SrMn3(PO4)3 [Imma] (at 600 K) was studied in r2SCAN+U, where its intragrain lattice thermal conductivity along a for a grain size of 100 nm equals 1.9 W m⁻¹ K⁻¹, its single-grain lattice thermal conductivity κ_l (b axis, 100 nm grain) equals 1.4 W m⁻¹ K⁻¹ and its intragranular κ_lat along the c axis (grain size 100 nm) equals 2.0 W m⁻¹ K⁻¹.
Within r2SCAN+rVV10, tetragonal RbLaSe4 [#125] (absolute temperature 300 K) is found to have an intragrain lattice thermal conductivity along a for a grain size of 100 nm of 1.4 W m⁻¹ K⁻¹, a single-grain lattice thermal conductivity κ_l (b axis, 100 nm grain) of 1.4 W m⁻¹ K⁻¹ and an intragranular κ_lat along the c axis (grain size 100 nm) of 0.59 W m⁻¹ K⁻¹.